Computed values

| compound | space group | case | method | solution energy of Pb [eV] | dissolution energy of lead at saturation [eV] | volume change per Pb solute atom [Å^3] |
|---|---|---|---|---|---|---|
| B20 nickel monosilicide | P213, cubic | dilute limit of Pb doping | r2SCAN | 2.97 | 2.97 | 14.8 |